* CsDyCdSe3 (Cmcm): HSEsol (remark: 4f levels left out) calculated lowest direct bandgap 3.04 eV; vs measured: band gap 2.57 eV (single crystal, (010) face)